DFT results

* Ba5ClO15Re3 (P6_3cm, No. 185): r2SCAN absolute value of the nuclear quadrupole coupling constant of chlorine 0.157 MHz, highest NQR transition frequency for Cl 0.079 MHz
* AsCd2Sb3Sn2 (C2, No. 5): r2SCAN+rVV10 absolute value of the nuclear quadrupole coupling constant of arsenic 110 MHz, highest NQR transition frequency for As 59.6 MHz